G0W0@r²SCAN predicts that 2H-WSe2 (start: r²SCAN) has a minimum direct gap from r²SCAN-based G₀W₀ of 1.93 eV and a direct QP gap minus fundamental QP gap (G_0W_0 from r2SCAN) of 0.43 eV. In the lab, WSe2 (P63/mmc) shows a smallest direct gap of 1.71 eV (2H, 77 K, A exciton transition energy, exciton binding not added).